CoGeO4 (space group Cmmm) by DFT-r2SCAN => volume of the conventional unit cell (Z = 2) 108.1 Å³, volume per atom 9.010 Å³
Mo2SSe3 (space group P3m1) by PBE+D3(BJ) => volume of the conventional unit cell 114.3 Å³, number of formula units Z 1
SrYZn4 (space group Immm) by DFT-HSE06 => volume of the conventional unit cell (Z = 2) 274.1 Å³
Al3Cu (space group C2/m) by PET-MAD-S 1.6 (machine-learned potential) => volume of the conventional unit cell (Z = 2) 116.8 Å³, volume per atom 14.60 Å³